DFT results

Within DFT (PBEsol), CuCd2O3 (Immm, no. 71) is found to have a unit cell volume (12 atoms) of 144.2 Å³. Al7Ru5Sc6 (P63/mcm, no. 193) was studied in DFT (r2SCAN), where its conventional cell volume (Z = 2) equals 602.6 Å³ and its volume per atom equals 16.74 Å³.